Simulation summary

- tetragonal Nb2Pt3 (#139): AM05 cell volume (10 atoms) 162.2 Å³, volume per atom 16.22 Å³
- tetragonal MgNiO2 (#123): r2SCAN+U cell volume (Z = 1) 36.72 Å³, volume per atom 9.180 Å³
- orthorhombic LaNi (#63): vdW-DF2 cell volume 202.3 Å³, number of formula units Z 4
- tetragonal Ca2GaIrN (#123): DFT-r2SCAN cell volume (Z = 1) 94.71 Å³
- Pt2Co4Pd (R3m): EAM (force field) cell volume (hexagonal axes) 271.7 Å³, number of atoms in the cell 21, volume per atom 12.94 Å³
- InAl5Sb6 (P3m1): DFT-r2SCAN cell volume 364.4 Å³, number of atoms in the cell 12, volume per atom 30.36 Å³
- tetragonal Ge4Ni (#125): DFT-PBEsol cell volume 163.8 Å³, number of atoms in the cell 10
- SrCa2Cu3O6 (Cmmm): DFT-PBE cell volume 301.0 Å³, number of formula units Z 2, volume per atom 12.54 Å³